Mg<sub>6</sub>PtCu<sub>2</sub> (space group Immm)
functional: r²SCAN
reflectance (450 nm): 72 %
reflectance (550 nm): 78 %
reflectance (633 nm): 80 %
reflectance (650 nm): 80 %

YPd (space group Pnma)
functional: r²SCAN
reflectance (450 nm): 44 %
reflectance (550 nm): 49 %
reflectance (633 nm): 53 %
reflectance (650 nm): 54 %

ScPd<sub>2</sub>Au (space group P4/mmm)
functional: r²SCAN
reflectance (450 nm): 68 %
reflectance (550 nm): 60 %
reflectance (633 nm): 60 %
reflectance (650 nm): 59 %

BaSrSi2 (space group Pmc21)
functional: r²SCAN
reflectance (450 nm): 44 %
reflectance (550 nm): 32 %
reflectance (633 nm): 42 %
reflectance (650 nm): 42 %

Ba2Mg2SnSi (space group P4mm)
functional: r²SCAN
reflectance (450 nm): 46 %
reflectance (550 nm): 49 %
reflectance (633 nm): 52 %
reflectance (650 nm): 51 %

Sc<sub>3</sub>Ni (space group Pnma)
functional: r²SCAN
reflectance (450 nm): 49 %
reflectance (550 nm): 51 %
reflectance (633 nm): 54 %
reflectance (650 nm): 54 %

NbW<sub>2</sub> (space group I4/mmm)
functional: r²SCAN
reflectance (450 nm): 53 %
reflectance (550 nm): 55 %
reflectance (633 nm): 59 %
reflectance (650 nm): 59 %

La<sub>2</sub>Rh<sub>3</sub>IrSn<sub>4</sub> (space group P-4m2)
functional: r²SCAN
reflectance (450 nm): 44 %
reflectance (550 nm): 48 %
reflectance (633 nm): 47 %
reflectance (650 nm): 47 %

Ca<sub>2</sub>Pt<sub>4</sub>InSi<sub>3</sub> (space group P-4m2)
functional: r²SCAN
reflectance (450 nm): 51 %
reflectance (550 nm): 58 %
reflectance (633 nm): 62 %
reflectance (650 nm): 63 %

Sr<sub>2</sub>AuAl<sub>6</sub>Si<sub>4</sub> (space group R-3m)
functional: r²SCAN
reflectance (450 nm): 47 %
reflectance (550 nm): 43 %
reflectance (633 nm): 40 %
reflectance (650 nm): 40 %

Ti<sub>4</sub>Rh<sub>3</sub>Zn (space group P4/mmm)
functional: r²SCAN
reflectance (450 nm): 48 %
reflectance (550 nm): 50 %
reflectance (633 nm): 50 %
reflectance (650 nm): 51 %

ZrTiB<sub>4</sub> (space group Immm)
functional: r²SCAN
reflectance (450 nm): 48 %
reflectance (550 nm): 54 %
reflectance (633 nm): 55 %
reflectance (650 nm): 55 %